Simulation summary

Calculations on Rb₃NpF₇ [Cm] with r²SCAN+U yield an energy above hull of 3 meV/atom and a density of 4.41 g/cm³.

With r2SCAN, we obtain for Rb₂TiSi₆O₁₅ [Cc] (remark: signs depend on the cell's orientation) a piezoelectric stress coefficient (e11) of 0.05 C/m², a piezoelectric stress coefficient (e12) of -0.16 C/m², a piezoelectric stress coefficient (e13) of -0.12 C/m², a piezoelectric stress coefficient (e15) of 0.02 C/m², a piezoelectric stress coefficient (e24) of 0.13 C/m² and a piezoelectric stress coefficient (e26) of 0.06 C/m².

Calculations on Sc2GeS4 [R-3m] (on the lattice of Sc2GeSe4) with MN12-SX yield a theoretical band gap of 0.00 eV.

With r2SCAN, we obtain for NaNb₂O₄(AsO₄) [P2₁/c] a volume of 13.0 Å³/atom.